We ran WC on the (100) surface plane of AlTa<sub>4</sub>Si (I422, No. 97) (12.4 Å thick film) and found that its work function is 3.92 eV.